Simulation summary

Na5Ga3F14 (P21/c) by DFT (r2SCAN) → Ga 4s orbital occupancy per atom 0.4, Ga 4s-band center vs. VBM (occupied states) -5.08 eV, Ga 4p orbital occupancy per atom 0.6, Ga 4p-band center vs. VBM (occupied states) -3.02 eV, F 2p orbital occupancy per atom 5.7, F 2p-band center vs. VBM (occupied states) -1.45 eV
Pt13Ag3 (Amm2), neutral platinum-on-silver antisite defect (next to 2 Ag and 10 Pt), 32 atoms/cell by DFT (r2SCAN) → mean radial shift ⟨Δr⟩ of the defect's first neighbours (negative if inward) -0.010 Å, largest host-atom relaxation distance 0.056 Å
ScCuZnAsP (P3m1) by DFT (r2SCAN) → ρ_calc 5.44 g/cm^3, signed distance to the hull of all other phases (positive above) 4 meV atom⁻¹, E_coh 3.90 eV atom⁻¹
RbBBr4 (Pmn21) by r2SCAN+rVV10 → calculated minimum direct band gap 5.19 eV
La2H4Po (R-3m) by DFT (r2SCAN) → ab-plane hole mass 1.2 mₑ, m_h* along c 3.4 mₑ
BaAuScS3 (P21/m) by DFT (r2SCAN) → energy above the convex hull 102 meV atom⁻¹, E_coh 4.76 eV atom⁻¹, ρ_calc 5.67 g/cm^3, DFT+SOC formation energy -1.704 eV atom⁻¹
LaNi2P2 (I4/mmm) by DFT (r2SCAN) → T_c using a Morel–Anderson pseudopotential μ* of 0.10 6.2 K, T_c using a Morel–Anderson pseudopotential μ* of 0.16 3.4 K
NaCo2F6 (C2/m) by r2SCAN+U shifted to the HSE06 gap → ε_inf 7.67, index of refraction at 589 nm 1.45, double refraction at long wavelengths 2.731, optical birefringence at 589 nm 0.425, absorption threshold for vertical transitions at α = 1 μm⁻¹ 0.46 eV, calculated onset energy in excess of the band gap E_g 0.03 eV